Simulation summary

AsSe₂ [R3̄m]
functional: LDA
volume of the unit cell (hexagonal axes, 18 atoms): 392.8 Å³
volume per atom: 21.82 Å³

PbGe₁₂Si₃ [P3m1]
functional: r2SCAN
volume of the unit cell: 371.5 Å³
number of atoms in the cell: 16

ordered Sn₀.₁₂₅Ge₀.₈₇₅ [I4̄2m]
functional: WC
volume of the unit cell (16 atoms): 388.9 Å³
volume per atom: 24.31 Å³

In₂O [Pn3̄m]
functional: MACE-MPA-0 (machine-learned potential)
volume of the unit cell (6 atoms): 133.3 Å³

YCu₄Cd [F4̄3m]
functional: r2SCAN
volume of the unit cell (Z = 4): 366.2 Å³

LiGaAs₂O₇ [C2]
functional: PET-OMat-S (machine-learned potential)
volume of the unit cell: 260.9 Å³
number of atoms in the cell: 22

Ca₂SnSe₄ [Cmmm]
functional: HSEsol
volume of the unit cell: 390.7 Å³
number of atoms in the cell: 14

TiVO4 [Cmmm]
functional: HSE06
volume of the unit cell: 119.8 Å³
number of formula units Z: 2

SiO₂ [P1]
functional: Tersoff (force field)
volume of the unit cell (Z = 4): 223.8 Å³

In₂GaAs₃ [I4̄m2]
functional: PET-OMAD-S (machine-learned potential)
volume of the unit cell: 316.2 Å³
number of formula units Z: 2

C₁₅H₁₃ClN₂OS [P1̄]
functional: r2SCAN+rVV10
volume of the unit cell: 683.8 Å³
number of atoms in the cell: 66

hcp Cu
functional: LDA
volume of the unit cell: 21.70 Å³
number of atoms in the cell: 2